First-principles data

[r2SCAN+rVV10] W2B(001) [I4/mcm] on a SrSnO3(010) [Pnma] substrate (remark: this method failed a lab check: work of separation): W_sep = 3.68 J/m2
[HSE06 hybrid DFT] monoclinic C3H7N3O3S (P2_1/c): calculated direct gap E_g^dir = 6.41 eV, calculated band gap in the presence of spin-orbit coupling = 6.41 eV